Simulation summary

Al5 Ir1 Ni3 Pt1 in P4mm, +2.4% biaxial strain parallel to (001); HSE12; calculated Eg 0.00 eV
Na1 Te4 Y3 in Cmmm; HSE06; calculated Eg 0.00 eV
Hg1 Se1 Sn1 Te1 in P6_3mc, at a pressure of 3 GPa; LDA; calculated Eg 0.00 eV
Ac2 Cs3 O6 Y1 in C2/m; HSE06; calculated Eg 3.82 eV